Simulation summary

| Formula | Space group | Functional | Result |
|---|---|---|---|
| NiSnF6 | R-3 | MS-PBEl | conventional cell volume (hexagonal axes) 341.6 Å³; number of atoms in the cell 24 |
| La3Pt3Bi4 | I-43d | PET-MAD-S 1.6 (machine-learned potential) | unit-cell volume (Z = 4) 1058 Å³ |
| B2 NiSi | Pm-3m | SCAN | volume of the unit cell 21.69 Å³; number of atoms in the cell 2; volume per atom 10.84 Å³ |
| UReB3 | P63/mmc | MACE-MPA-0 (machine-learned potential) | volume of the conventional unit cell (Z = 2) 114.7 Å³; volume per atom 11.47 Å³ |
| KNaGe2As2 | P3m1 | PET-OMAD-S (machine-learned potential) | cell volume 149.9 Å³; number of formula units Z 1 |
| Zr3H2 | Immm | r²SCAN | cell volume 152.9 Å³; number of formula units Z 2 |
| Y2CuZnP2O2 | P-4m2 | MACE-MPA-0 (machine-learned potential) | cell volume V (8 atoms) 125.9 Å³ |
| Fe7Ge5O18 | P1 | r²SCAN+U+rVV10 | cell volume 302.4 Å³; number of atoms in the cell 30 |
| Au2O3Se3S | P1 | r²SCAN+rVV10 | volume of the conventional unit cell 1237 Å³; number of atoms in the cell 63 |
| rock-salt NdS | - | GGA-PBE | unit cell volume 193.4 Å³; number of formula units Z 4 |
| HgFe2S4 | I-42m | r²SCAN | conventional cell volume (Z = 2) 309.5 Å³; volume per atom 22.11 Å³ |
| Ca2VO3 | C2/m | HSEsol | cell volume V 142.5 Å³; number of formula units Z 2 |
| Ge5Te4I2 | Cm | vdW-DF-cx | cell volume (22 atoms) 632.7 Å³; volume per atom 28.76 Å³ |
| Cs2NaNbI6 | Fm-3m | r²SCAN+rVV10 | unit-cell volume (Z = 4) 1656 Å³ |
| Na3AsS4 | Cmc21 | r²SCAN | cell volume V (32 atoms) 834.9 Å³ |
| Cd4SSe3 | P3m1 | GGA-PBEsol | volume of the conventional unit cell 218.0 Å³; number of formula units Z 1 |